DFT results

formula, symmetry, theory, result
Cs4Rb3AgCl8, C2/m, r2SCAN+rVV10, unit-cell volume 1144 Å³; number of atoms in the cell 32; volume per atom 35.76 Å³
KCaBi, P4/nmm, r²SCAN, unit cell volume (Z = 2) 244.7 Å³
Pb5S3Se2, R-3m, MACE-MPA-0 (machine-learned potential), unit cell volume (hexagonal axes) 852.9 Å³; number of atoms in the cell 30; volume per atom 28.43 Å³
CaPdO3, P21/m, r²SCAN, cell volume 338.7 Å³; number of formula units Z 6